| compound | space group | method | unit cell volume (20 atoms) [Å³] |
|---|---|---|---|
| Li2SiN2 | I-42d | r²SCAN | 184.0 |